crystal & space group & theory & result \\
\hline
CsHgZnF6 & Imma & r²SCAN & plasma frequency 1.43 eV; Fermi-surface rms average of v$_F$ 2.21 ×10⁵ m/s; ρ$_{0λ}$ product 58.5 ×10⁻¹⁶ Ω m²; minimum unscreened plasma frequency 1.37 eV; maximum plasma frequency 1.52 eV; resistivity scaling figure of merit ρλ for the best axis 53.9 ×10⁻¹⁶ Ω m² \\
Ni15InAl4 & P4/mmm & r²SCAN & plasma frequency 3.91 eV; Fermi-surface rms average of v$_F$ 3.55 ×10⁵ m/s; ρ$_{0λ}$ product 13.4 ×10⁻¹⁶ Ω m²; minimum unscreened plasma frequency 3.49 eV; maximum plasma frequency 4.10 eV; resistivity scaling figure of merit ρλ for the best axis 12.1 ×10⁻¹⁶ Ω m² \\
tetragonal Ti$_5$MoBi$_2$ & I4/mmm & r²SCAN & plasma frequency 3.22 eV; Fermi-surface rms average of v$_F$ 2.84 ×10⁵ m/s; ρ$_{0λ}$ product 14.2 ×10⁻¹⁶ Ω m²; minimum unscreened plasma frequency 2.89 eV; maximum plasma frequency 3.81 eV; resistivity scaling figure of merit ρλ for the best axis 10.3 ×10⁻¹⁶ Ω m² \\
tetragonal CaTi$_2$Sb$_2$O & P4/mmm & r²SCAN & plasma frequency 0.87 eV; Fermi-surface rms average of v$_F$ 2.06 ×10⁵ m/s; ρ$_{0λ}$ product 140 ×10⁻¹⁶ Ω m²; minimum unscreened plasma frequency 0.83 eV; maximum plasma frequency 0.93 eV; resistivity scaling figure of merit ρλ for the best axis 119 ×10⁻¹⁶ Ω m² \\
orthorhombic SrNiRhAl$_5$ & Imm2 & r²SCAN & plasma frequency 4.64 eV; Fermi-surface rms average of v$_F$ 6.09 ×10⁵ m/s; ρ$_{0λ}$ product 14.6 ×10⁻¹⁶ Ω m²; minimum unscreened plasma frequency 3.71 eV; maximum plasma frequency 5.45 eV; resistivity scaling figure of merit ρλ for the best axis 11.0 ×10⁻¹⁶ Ω m² \\
orthorhombic UMoB$_4$ & Cmmm & r²SCAN & plasma frequency 1.79 eV; Fermi-surface rms average of v$_F$ 1.77 ×10⁵ m/s; ρ$_{0λ}$ product 29.1 ×10⁻¹⁶ Ω m²; minimum unscreened plasma frequency 1.66 eV; maximum plasma frequency 1.91 eV; resistivity scaling figure of merit ρλ for the best axis 24.9 ×10⁻¹⁶ Ω m² \\
tetragonal Nb$_4$FeNi & P4/mcc & r²SCAN & plasma frequency 3.07 eV; Fermi-surface rms average of v$_F$ 2.48 ×10⁵ m/s; ρ$_{0λ}$ product 14.4 ×10⁻¹⁶ Ω m²; minimum unscreened plasma frequency 2.98 eV; maximum plasma frequency 3.25 eV; resistivity scaling figure of merit ρλ for the best axis 12.9 ×10⁻¹⁶ Ω m² \\
orthorhombic YMg$_4$Co & Pmma & r²SCAN & plasma frequency 3.15 eV; Fermi-surface rms average of v$_F$ 4.51 ×10⁵ m/s; ρ$_{0λ}$ product 24.1 ×10⁻¹⁶ Ω m²; minimum unscreened plasma frequency 2.20 eV; maximum plasma frequency 3.83 eV; resistivity scaling figure of merit ρλ for the best axis 17.0 ×10⁻¹⁶ Ω m² \\
YScW4 & F-43m & r²SCAN & plasma frequency 5.09 eV; Fermi-surface rms average of v$_F$ 4.22 ×10⁵ m/s; ρ$_{0λ}$ product 8.54 ×10⁻¹⁶ Ω m² \\
trigonal K$_3$AgCd$_2$F$_9$ & P$\bar{3}$m1 & r²SCAN & plasma frequency 0.91 eV; Fermi-surface rms average of v$_F$ 1.80 ×10⁵ m/s; ρ$_{0λ}$ product 110 ×10⁻¹⁶ Ω m²; minimum unscreened plasma frequency 0.44 eV; maximum plasma frequency 1.07 eV; resistivity scaling figure of merit ρλ for the best axis 80.5 ×10⁻¹⁶ Ω m² \\
Ca2Zn2Al3 & C2/m & r²SCAN & plasma frequency 4.60 eV; Fermi-surface rms average of v$_F$ 6.11 ×10⁵ m/s; ρ$_{0λ}$ product 15.3 ×10⁻¹⁶ Ω m²; minimum unscreened plasma frequency 4.05 eV; maximum plasma frequency 5.07 eV; resistivity scaling figure of merit ρλ for the best axis 12.3 ×10⁻¹⁶ Ω m² \\
monoclinic PtAg$_2$Zn$_6$ & C2/c & r²SCAN & plasma frequency 6.87 eV; Fermi-surface rms average of v$_F$ 10.7 ×10⁵ m/s; ρ$_{0λ}$ product 11.6 ×10⁻¹⁶ Ω m²; minimum unscreened plasma frequency 6.50 eV; maximum plasma frequency 7.06 eV; resistivity scaling figure of merit ρλ for the best axis 11.0 ×10⁻¹⁶ Ω m² \\